Simulation summary

Within r2SCAN, cubic MnFe5 in F-43m is found to have a net magnetic moment of 15.4 μB per formula unit.